Task: estimate the DFT-r2SCAN result for Mg2AgAu5 (Pbam).
Answer: Ag–Au nearest-neighbor distance 2.86 Å and Mg–Au nearest-neighbor distance 2.88 Å

Q: What does r2SCAN+U give for monoclinic VLi₃Cl₆ (C2)?
A: The electron m* (∥ b) is 11 m0, the electron m* at 7° relative to [101] is 12 m0 and the electron m* at 7° relative to [101̄] is 13 m0.

Task: estimate the TPSS result for HfAl5 (Cmmm) (+2% uniaxial strain along [001]).
Answer: mean atomic volume 17 Å³/atom

Q: What does AM05 give for trigonal ordered Ta₀.₅Nb₀.₅N (P3̄m1) (+1.5% isotropic strain within the (112̄0) plane) (remark: doubtful)?
A: The mean magnitude of the group velocity on the Fermi surface is 4.518 10⁵ m/s.

Q: What does r2SCAN+rVV10 give for P63/mmc Zr3Al3C5(0001) on Fm-3m Au(111)?
A: The W_sep is 2.93 J/m^2, the shortest interatomic distance across the interface is 2.46 Å and the ΔΦ (Zr₃Al₃C₅ relative to Au) is -2.49 eV.

Q: What does r2SCAN with HSE06's shift give for a-Ge₀.₂₂Sb₀.₂Se₀.₁₉S₀.₃₉ (remark: a learned potential made the glass; this method failed a lab check: Tauc gap, between like materials)?
A: The theoretical E_g (Tauc) is 1.543 eV.

Q: What does DFT-r2SCAN give for trigonal Nb₂LiNaO₄ (P3̄m1)?
A: The formation energy relative to the convex hull is 3 meV atom⁻¹, the cohesive energy of the solid is 5.89 eV atom⁻¹ and the D_calc is 5.69 g cm⁻³.

Task: estimate the DFT-r2SCAN result for rhombohedral Mn₃Nb (R3̄m).
Answer: Fermi-level DOS projected onto Nb 4d orbitals (per eV per Nb atom) 0.86 and Fermi-level DOS projected onto Mn 3d orbitals (per eV per Mn atom) 0.57